crystal  functional  unit-cell volume [Å³]  number of formula units Z
D022 Pd3Ta  DFT-PBEsol  119.4  2